At the r²SCAN level, ordered SrIn0.5Ga1.5 [#69] shows a plasma frequency ωp of 3.56 eV, an rms band velocity at the Fermi level of 5.62 ×10⁵ m/s, a λ × ρ0 of 23.4 ×10⁻¹⁶ Ω m², a lowest plasma frequency ωp of 2.79 eV, an ωp,max of 3.90 eV and a ρλ along the most favorable axis of 20.0 ×10⁻¹⁶ Ω m².